First-principles data

DFT-r2SCAN predicts that Ca₂Ni₃Ge₂ (space group C2/m, monoclinic) has a mean atoms-in-molecules (AIM) basin volume for Ca of 14.2 Å^3, a mean atoms-in-molecules (AIM) basin volume for Ni of 17.5 Å^3 and a mean atoms-in-molecules (AIM) basin volume for Ge of 21.2 Å^3.
DFT-r2SCAN predicts that V₃MnFe₂ (space group P4/mmm, tetragonal) has a mean atoms-in-molecules (AIM) basin volume for V of 11.2 Å^3, a mean atoms-in-molecules (AIM) basin volume for Mn of 14.9 Å^3 and a mean atoms-in-molecules (AIM) basin volume for Fe of 15.1 Å^3.
DFT-r2SCAN predicts that Ca₃IrGa₃Ge₂ (space group P6̄2m, hexagonal) has a mean atoms-in-molecules (AIM) basin volume for Ca of 13.4 Å^3, a mean atoms-in-molecules (AIM) basin volume for Ir of 27.3 Å^3, a mean atoms-in-molecules (AIM) basin volume for Ga of 18.4 Å^3 and a mean atoms-in-molecules (AIM) basin volume for Ge of 28.7 Å^3.
DFT-r2SCAN gives Ca₂MgAg₅ (space group I4/mmm, tetragonal) a mean atoms-in-molecules (AIM) basin volume for Ca of 14.5 Å^3, a mean atoms-in-molecules (AIM) basin volume for Mg of 7.2 Å^3 and a mean atoms-in-molecules (AIM) basin volume for Ag of 26.6 Å^3.
DFT-r2SCAN gives Fe₂NiB (space group I4̄, tetragonal) a mean atoms-in-molecules (AIM) basin volume for Fe of 9.8 Å^3, a mean atoms-in-molecules (AIM) basin volume for Ni of 10.4 Å^3 and a mean atoms-in-molecules (AIM) basin volume for B of 8.5 Å^3.
r2SCAN+rVV10 predicts that La₅NiTe₂ (space group Pbam, orthorhombic) has a mean atoms-in-molecules (AIM) basin volume for La of 27.4 Å^3, a mean atoms-in-molecules (AIM) basin volume for Ni of 27.4 Å^3 and a mean atoms-in-molecules (AIM) basin volume for Te of 38.7 Å^3.
r2SCAN+U+rVV10 gives Ag3Mn2Cl8 (space group C2/m) a mean atoms-in-molecules (AIM) basin volume for Ag of 18.1 Å^3, a mean atoms-in-molecules (AIM) basin volume for Mn of 11.2 Å^3 and a mean atoms-in-molecules (AIM) basin volume for Cl of 27.2 Å^3.
DFT-r2SCAN predicts that Li₃AlGeO₅ (space group Pna2₁, orthorhombic) has a mean atoms-in-molecules (AIM) basin volume for Li of 3.0 Å^3, a mean atoms-in-molecules (AIM) basin volume for Al of 3.5 Å^3, a mean atoms-in-molecules (AIM) basin volume for Ge of 7.8 Å^3 and a mean atoms-in-molecules (AIM) basin volume for O of 16.6 Å^3.
r2SCAN+U gives Na3LaMn3O3(AsO4)3 (space group P63/m) a mean atoms-in-molecules (AIM) basin volume for Na of 9.5 Å^3, a mean atoms-in-molecules (AIM) basin volume for La of 17.8 Å^3, a mean atoms-in-molecules (AIM) basin volume for Mn of 7.8 Å^3, a mean atoms-in-molecules (AIM) basin volume for As of 7.7 Å^3 and a mean atoms-in-molecules (AIM) basin volume for O of 15.4 Å^3.
DFT-r2SCAN predicts that CaSc5Se6 (space group C2/m) has a mean atoms-in-molecules (AIM) basin volume for Ca of 12.7 Å^3, a mean atoms-in-molecules (AIM) basin volume for Sc of 11.8 Å^3 and a mean atoms-in-molecules (AIM) basin volume for Se of 30.3 Å^3.
DFT-r2SCAN gives U₂Cu₂As₃O (space group P4/nmm, tetragonal) a mean atoms-in-molecules (AIM) basin volume for U of 19.3 Å^3, a mean atoms-in-molecules (AIM) basin volume for Cu of 12.8 Å^3, a mean atoms-in-molecules (AIM) basin volume for As of 21.5 Å^3 and a mean atoms-in-molecules (AIM) basin volume for O of 11.1 Å^3.
r2SCAN+rVV10 gives C₂₁H₁₆O₃ (space group P2₁, monoclinic) a mean atoms-in-molecules (AIM) basin volume for C of 9.8 Å^3, a mean atoms-in-molecules (AIM) basin volume for H of 6.2 Å^3 and a mean atoms-in-molecules (AIM) basin volume for O of 16.6 Å^3.
DFT-r2SCAN gives CuMgSbSe₃ (space group P2₁/m, monoclinic) a mean atoms-in-molecules (AIM) basin volume for Cu of 13.9 Å^3, a mean atoms-in-molecules (AIM) basin volume for Mg of 6.5 Å^3, a mean atoms-in-molecules (AIM) basin volume for Sb of 23.5 Å^3 and a mean atoms-in-molecules (AIM) basin volume for Se of 31.9 Å^3.
r2SCAN+U predicts that Ce₆IrBr₁₀ (space group P1̄, triclinic) has a mean atoms-in-molecules (AIM) basin volume for Ce of 23.2 Å^3, a mean atoms-in-molecules (AIM) basin volume for Ir of 37.6 Å^3 and a mean atoms-in-molecules (AIM) basin volume for Br of 41.8 Å^3.
DFT-r2SCAN predicts that Ta2Ni9Ir (space group P-1) has a mean atoms-in-molecules (AIM) basin volume for Ta of 12.4 Å^3, a mean atoms-in-molecules (AIM) basin volume for Ni of 11.3 Å^3 and a mean atoms-in-molecules (AIM) basin volume for Ir of 16.7 Å^3.
r2SCAN+rVV10 gives Fr₂PbS₃ (space group C2/m, monoclinic) a mean atoms-in-molecules (AIM) basin volume for Fr of 44.6 Å^3, a mean atoms-in-molecules (AIM) basin volume for Pb of 23.7 Å^3 and a mean atoms-in-molecules (AIM) basin volume for S of 38.1 Å^3.
r2SCAN+rVV10 gives In₂ThSnTe₄ (space group P2/m, monoclinic) a mean atoms-in-molecules (AIM) basin volume for In of 29.9 Å^3, a mean atoms-in-molecules (AIM) basin volume for Th of 24.7 Å^3, a mean atoms-in-molecules (AIM) basin volume for Sn of 26.2 Å^3 and a mean atoms-in-molecules (AIM) basin volume for Te of 41.9 Å^3.
DFT-r2SCAN gives Ti8NiRh3 (space group P4/mmm) a mean atoms-in-molecules (AIM) basin volume for Ni of 18.0 Å^3 and a mean atoms-in-molecules (AIM) basin volume for Rh of 21.0 Å^3.
DFT-r2SCAN predicts that Ag₂Al (space group P2₁/m, monoclinic) has a mean atoms-in-molecules (AIM) basin volume for Ag of 18.7 Å^3 and a mean atoms-in-molecules (AIM) basin volume for Al of 12.2 Å^3.
DFT-r2SCAN gives RuPt₆Zn (space group P4/mmm, tetragonal) a mean atoms-in-molecules (AIM) basin volume for Ru of 13.1 Å^3, a mean atoms-in-molecules (AIM) basin volume for Pt of 16.1 Å^3 and a mean atoms-in-molecules (AIM) basin volume for Zn of 9.9 Å^3.
r2SCAN+U predicts that Ca₂MnCrO₆ (space group P1̄, triclinic) has a mean atoms-in-molecules (AIM) basin volume for Ca of 10.8 Å^3, a mean atoms-in-molecules (AIM) basin volume for Mn of 6.5 Å^3, a mean atoms-in-molecules (AIM) basin volume for Cr of 6.7 Å^3 and a mean atoms-in-molecules (AIM) basin volume for O of 11.5 Å^3.
DFT-r2SCAN gives CeScO₂Se (space group P4mm, tetragonal) a mean atoms-in-molecules (AIM) basin volume for Ce of 18.8 Å^3, a mean atoms-in-molecules (AIM) basin volume for Sc of 9.8 Å^3, a mean atoms-in-molecules (AIM) basin volume for O of 15.0 Å^3 and a mean atoms-in-molecules (AIM) basin volume for Se of 36.8 Å^3.
r2SCAN+rVV10 predicts that SrBi₂Sb (space group P4/mmm, tetragonal) has a mean atoms-in-molecules (AIM) basin volume for Sr of 19.4 Å^3, a mean atoms-in-molecules (AIM) basin volume for Bi of 34.0 Å^3 and a mean atoms-in-molecules (AIM) basin volume for Sb of 35.3 Å^3.
DFT-r2SCAN gives Sc₃Rh₄Al (space group R3̄m, rhombohedral) a mean atoms-in-molecules (AIM) basin volume for Sc of 9.7 Å^3, a mean atoms-in-molecules (AIM) basin volume for Rh of 22.0 Å^3 and a mean atoms-in-molecules (AIM) basin volume for Al of 8.0 Å^3.